Simulation summary

When BaSr2Mg2In2 (space group R-3m) is calculated with r²SCAN, the volume is 36.2 Å3/atom.
When Ni2NdB2C (space group No. 139) is calculated with r²SCAN, the CIELAB lightness is 75, the redness (a*) is 0.00, the CIELAB b* (+ yellow, − blue) is -4 and the CIELAB chroma C* is 4.
We ran r²SCAN on ordered Ga2CS0.5Se0.5 (space group No. 82) and found that its elastic tensor component C13 is 81.14 GPa, its elastic tensor component C33 is 165.4 GPa, its elastic tensor component C44 is 91.30 GPa, its isotropic Poisson ratio (VRH) is 0.244, its isotropic aggregate VP is 6.174 km/s and its aggregate shear-wave velocity VS is 3.593 km/s.
We ran r2SCAN+rVV10 on AgAlTe2(101) grown on Zr3GeO8(101) and found that its work of separation per unit area is 1.43 J m⁻², its shortest interatomic distance across the interface is 1.74 Å and its interface dipole is 1.45 eV.
We ran BEEF-vdW on tau-manganese aluminum (space group No. 123) (uniaxial [100] strain of -1%) and found that its net magnetic moment μ is 1.18 Bohr magnetons per atom.
We ran r²SCAN on Ni2NbTi2 (space group No. 127) and found that its volume is 14.4 Å3/atom.
We ran r2SCAN+rVV10 on CdC10N2H8I2 (space group No. 65) and found that its calculated minimum direct band gap with spin-orbit coupling is 2.21 eV.
We ran GGA-PBEsol on Pt5Mo (space group No. 10) and found that its volume is 15.0 Å3/atom.